## ZnRhMg<sub>4</sub> (P4/mmm)
DFT-r2SCAN results
cell volume V (Z = 1): 106.8 Å³